Computed values

r²SCAN with HSE06 band edges predicts that Mg on the Sc site in ordered Sc0.25Al0.75N in Cm, #8 has a zero-phonon line for electron capture in charge state 0 of 3.85 eV, a reorganization energy for electron capture by the q = 0 defect of 0.56 eV, a mean phonon energy of the q → q − 1 electron-capture transition with q = 0 of 73 meV, a lower bound to the Huang-Rhys S factor for electron capture at a centre in charge state 0 of 7.6, a classical CC-diagram barrier to nonradiative electron trapping by a defect of charge 0 of 4.89 eV and a PL peak position for radiative electron capture by the 0 charge state of 3.30 eV.